Computed values

We ran r2SCAN+D4 on tetragonal CuPS<sub>3</sub> in P4<sub>2</sub>/mnm (P = 4 GPa) and found that its mean atomic volume is 18.4 Å³ per atom.
When rhombohedral Ge<sub>2</sub>Li in R-3m (under uniaxial strain of +1% in the [0001] direction) is calculated with DFT (PBEsol), the mean atomic volume is 19.1 Å³ per atom.
We ran HSE06 hybrid DFT on Cu4SnGeS6 in Cm (+1% biaxial strain in the (100) plane) and found that its mean atomic volume is 19.7 Å³ per atom.
When monoclinic Hg<sub>3</sub>S<sub>2</sub>Se in C2 is calculated with HSE06 hybrid DFT, the mean atomic volume is 28.1 Å³ per atom.
We ran DFT-LDA on inverse Heusler CoGeMn<sub>2</sub> (-2.25% equibiaxial strain in (001)) and found that its mean atomic volume is 10.8 Å³ per atom.
We ran PET-OMat-S (machine-learned potential) on tetragonal AuGaHg<sub>2</sub>Te<sub>4</sub> in I-42m and found that its mean atomic volume is 33.9 Å³ per atom.
We ran AM05 on chalcopyrite As<sub>2</sub>CdGe in I-42d (under uniaxial strain of +3% in the [110] direction) and found that its mean atomic volume is 25.6 Å³ per atom.
We ran BEEF-vdW on tetragonal FeSiY in P4/nmm and found that its mean atomic volume is 17.6 Å³ per atom.